KLiN2H4S2O6 [P21, #4] by r2SCAN shifted to the HSE06 gap => zero-frequency electronic refractive index 1.53, high-frequency dielectric constant 2.35, n at 589 nm 1.54, Δn (long-wavelength limit) 0.007, birefringence at 589 nm 0.008, constringence 80
PbPd2TiO5 [Pmma] by r2SCAN => ΔEf -1.61 eV per atom
Ti3CSe [Cmcm] by r2SCAN => interband contribution to ε2 at 0.5 eV 72, interband contribution to ε2 at 0.75 eV 65, interband contribution to ε2 at 1 eV 47, interband contribution to ε2 at 1.25 eV 32, interband contribution to ε2 at 1.5 eV 25, interband contribution to ε2 at 2 eV 18
ilmenite-type zinc metagermanate by GLLB-SC => conduction-band effective mass 0.28 m_e
Ge(BF4)2 [C2/m, #12] by r2SCAN+rVV10 => energy above the ground-state hull 40 meV per atom, E_coh 4.93 eV per atom, crystallographic density Dx 3.40 g cm⁻³
Hf3RuAl3Ge2 [P-62m, #189] by r2SCAN => compression modulus 144 GPa
La2MgBi5 [Cmmm, #65] by r2SCAN+rVV10 => spectral reflectance R(λ) at 450 nm 59 %, spectral reflectance R(λ) at 550 nm 60 %, spectral reflectance R(λ) at 633 nm 61 %, spectral reflectance R(λ) at 650 nm 61 %
vasilite (Pd16S7), interstitial S diffusion, path: the easiest by r2SCAN on a learned potential's paths => activation barrier for hopping 0.68 eV